Calculations on hexagonal Ti2VRuN4 in P-6m2, No. 187 with r²SCAN+D3(BJ)-ATM yield a unit-cell volume (Z = 1) of 75.22 Å³ and a volume per atom of 9.402 Å³.

Calculations on hexagonal LaPt2Al in P63/mmc, No. 194 with r2SCAN yield a unit-cell volume (8 atoms) of 166.7 Å³ and a volume per atom of 20.84 Å³.

With PBEsol, we obtain for MgZn3S2Se2 in R3m a unit-cell volume (hexagonal axes) of 517.5 Å³ and a number of formula units Z of 3.

With LDA, we obtain for monoclinic Rb2PbHfSe4 in P2/m, No. 10 a unit-cell volume (8 atoms) of 229.3 Å³.